Computed values

MACE-MPA-0 (machine-learned potential) gives Li2O (Fm-3m) a volume of the conventional unit cell of 101.4 Å³ and a number of formula units Z of 4. rev-vdW-DF2 predicts that PbGa2GeTe2 (C2/m) has a volume of the conventional unit cell of 753.4 Å³, a number of formula units Z of 4 and a volume per atom of 31.39 Å³. r2SCAN+rVV10 predicts that LaAsS (Pnma) has a volume of the conventional unit cell (12 atoms) of 284.5 Å³. PBEsol predicts that Ta5VMo4 (P4/mmm) has a volume of the conventional unit cell (Z = 1) of 161.4 Å³. PBE predicts that Ag2PtCl6 (silver platinum chloride) (R-3) has a volume of the conventional unit cell (hexagonal axes, 27 atoms) of 764.9 Å³. r2SCAN predicts that IrSn2 (I4/mcm) has a volume of the conventional unit cell of 238.1 Å³, a number of atoms in the cell of 12 and a volume per atom of 19.84 Å³. MS2 gives Al3 As1 P1 Sb1 (Cm) a volume of the conventional unit cell (Z = 2) of 287.4 Å³. r2SCAN predicts that Nb3Ge2 (niobium germanide) (P4/mbm) has a volume of the conventional unit cell (10 atoms) of 167.4 Å³. GFN1-xTB (tight binding) predicts that Pt has a volume of the conventional unit cell of 69.12 Å³, a number of atoms in the cell of 4 and a volume per atom of 17.28 Å³. r2SCAN predicts that Ba1 Mg1 O6 Sr1 W1 (F-43m) has a volume of the conventional unit cell of 515.2 Å³ and a number of formula units Z of 4. vdW-DF-C09 gives hcp Au (P63/mmc) a volume of the conventional unit cell of 34.84 Å³, a number of atoms in the cell of 2 and a volume per atom of 17.42 Å³. PBEsol gives Zr2NiPtGe2 (zirconium nickel platinum germanide) (P-4m2) a volume of the conventional unit cell (18 atoms) of 321.7 Å³ and a volume per atom of 17.87 Å³. SevenNet-0 (machine-learned potential) predicts that N1 O1 Y2 (R-3m) has a volume of the conventional unit cell (hexagonal axes) of 173.4 Å³, a number of formula units Z of 3 and a volume per atom of 14.45 Å³. PBE gives H4 K2 Na2 S3 Se1 (Cm) a volume of the conventional unit cell of 529.1 Å³, a number of formula units Z of 2 and a volume per atom of 22.05 Å³. PBEsol gives Li2TiWO6 (lithium titanium tungsten oxide) (R3) a volume of the conventional unit cell (hexagonal axes) of 298.8 Å³ and a number of atoms in the cell of 30. PBEsol gives B1 C2 O1 (Pmm2) a volume of the conventional unit cell (4 atoms) of 37.70 Å³ and a volume per atom of 9.426 Å³. PBEsol predicts that As1 Cs1 F6 (R-3) has a volume of the conventional unit cell (hexagonal axes, 24 atoms) of 410.6 Å³ and a volume per atom of 17.11 Å³. r2SCAN+D3(BJ) gives Hf1 S7 Sn3 Te1 (Pm) a volume of the conventional unit cell (Z = 1) of 292.4 Å³ and a volume per atom of 24.36 Å³. MACE-MPA-0 (machine-learned potential) predicts that Hf2ZrSnO8 (hafnium zirconium tin oxide) (P-42m) has a volume of the conventional unit cell (Z = 1) of 137.0 Å³. r2SCAN+rVV10 predicts that tetragonal Pt2Si has a volume of the conventional unit cell of 91.80 Å³, a number of formula units Z of 2 and a volume per atom of 15.30 Å³. LDA gives C2 Mg1 P2 Zn1 (Pmm2) a volume of the conventional unit cell of 96.36 Å³ and a number of atoms in the cell of 6. MACE-MPA-0 (machine-learned potential) predicts that ScAlO3 (R3c) has a volume of the conventional unit cell (hexagonal axes) of 300.6 Å³ and a number of formula units Z of 6. SevenNet-l3i5 (machine-learned potential) gives Cd1 In1 Sb1 Se1 (R3m) a volume of the conventional unit cell (hexagonal axes) of 403.6 Å³ and a number of formula units Z of 3. HISS predicts that AgZn2AlO4 (silver zinc aluminum oxide) (I-42m) has a volume of the conventional unit cell of 192.5 Å³ and a number of formula units Z of 2.